- Pb2ZrSnO6 (space group Pmm2): MACE-MPA-0 (machine-learned potential) volume of the unit cell 147.3 Å³, number of formula units Z 1, volume per atom 14.73 Å³
- PbAs (space group P6<sub>3</sub>/mmc): r2SCAN+rVV10 unit cell volume (4 atoms) 105.7 Å³
- MgIn<sub>2</sub>SnN<sub>4</sub> (space group Pmm2): DFT (r2SCAN) volume of the unit cell (Z = 1) 112.7 Å³
- Sr<sub>2</sub>ScPO<sub>2</sub> (space group I4/mmm): hybrid DFT (HSE06) volume of the unit cell (12 atoms) 217.1 Å³
- LiCo<sub>2</sub>Ge (space group Fm-3m): AM05 volume of the unit cell (16 atoms) 168.2 Å³, volume per atom 10.51 Å³
- ZrSe2S (space group P21/m): r2SCAN+rVV10 cell volume 181.9 Å³, number of atoms in the cell 8, volume per atom 22.74 Å³
- AgCoF<sub>5</sub> (space group P2/m): r2SCAN+U unit cell volume (Z = 1) 98.28 Å³
- CsCl-type RuAl: DFT (PBEsol) unit cell volume 26.38 Å³, number of formula units Z 1, volume per atom 13.19 Å³
- ordered Rb<sub>0.5</sub>K<sub>0.5</sub>LiSe (space group P4mm): DFT (r2SCAN) unit cell volume (6 atoms) 153.5 Å³
- Y4GaN5 (space group Immm): SevenNet-0 (machine-learned potential) cell volume 278.2 Å³, number of atoms in the cell 20
- SrPd<sub>2</sub>As<sub>2</sub> (space group I4/mmm): r2SCAN+rVV10 cell volume (Z = 2) 196.0 Å³
- MgSbAs (space group Pna2<sub>1</sub>): WC unit-cell volume (Z = 4) 371.6 Å³
- ThHf2Se6 (space group P-31m): r2SCAN+D4 unit cell volume (9 atoms) 256.1 Å³
- NaAcTc2O6 (space group Pmma): r2SCAN+rVV10 cell volume V (20 atoms) 246.2 Å³
- NaAlSi (space group P4/nmm): PET-OMAD-S (machine-learned potential) volume of the unit cell (Z = 2) 123.3 Å³, volume per atom 20.55 Å³
- AgCd2TlS4 (space group I-42m): DFT (PBEsol) volume of the unit cell (Z = 2) 397.5 Å³
- Pb<sub>4</sub>SnS<sub>4</sub>Se (space group R-3m): OFR2 unit cell volume (hexagonal axes) 779.4 Å³, number of atoms in the cell 30, volume per atom 25.98 Å³
- Ge (space group Ia-3): PET-OMat-S (machine-learned potential) conventional cell volume 348.8 Å³, number of atoms in the cell 16
- Cu<sub>2</sub>TaNbO<sub>6</sub> (space group C2/m): r2SCAN+D3(BJ) volume of the conventional unit cell 534.7 Å³, number of formula units Z 4, volume per atom 13.37 Å³
- Na2CuSn14As2 (space group F-43m): DFT (r2SCAN) cell volume 5233 Å³, number of formula units Z 8, volume per atom 34.43 Å³
- Sr<sub>3</sub>CaS<sub>4</sub> (space group Cmmm): DFT (PBEsol) volume of the conventional unit cell 408.6 Å³, number of formula units Z 2
- ordered Ge<sub>0.25</sub>Si<sub>0.75</sub> (space group P-6m2): GFN1-xTB (tight binding) unit cell volume (8 atoms) 180.5 Å³
- K<sub>4</sub>SeS (space group P4/mmm): DFT (LDA) cell volume 197.6 Å³, number of formula units Z 1
- Sc<sub>4</sub>PdNi<sub>2</sub>Cu (space group R-3m): DFT (r2SCAN) unit cell volume (hexagonal axes, 24 atoms) 396.1 Å³, volume per atom 16.50 Å³
- Ba<sub>6</sub>SrZr(BO<sub>3</sub>)<sub>6</sub> (space group R-3): DFT (r2SCAN) unit cell volume (hexagonal axes, 96 atoms) 1404 Å³, volume per atom 14.63 Å³
- BaAl2ZrO6 (space group R32): DFT (r2SCAN) volume of the conventional unit cell (hexagonal axes, 30 atoms) 325.4 Å³, volume per atom 10.85 Å³
- Mo<sub>2</sub>RhPt (space group Pmmm): DFT (PBEsol) conventional cell volume 58.32 Å³, number of formula units Z 1
- Mg2AlO2(BO3) (space group P2/m): DFT (r2SCAN) unit cell volume 161.1 Å³, number of formula units Z 2
- WO<sub>3</sub> (space group Pm-3m): BLYP+U unit cell volume (Z = 1) 57.64 Å³
- K<sub>2</sub>PdBr<sub>6</sub> (space group Fm-3m): rev-vdW-DF2 conventional cell volume 1068 Å³, number of atoms in the cell 36, volume per atom 29.67 Å³
- NaSbTeO<sub>6</sub> (space group P-31c): DFT (r2SCAN) unit cell volume (Z = 2) 241.7 Å³
- ordered PbZr<sub>0.5</sub>Hf<sub>0.5</sub>O<sub>3</sub> (space group P4mm): SevenNet-l3i5 (machine-learned potential) unit-cell volume (10 atoms) 148.6 Å³, volume per atom 14.86 Å³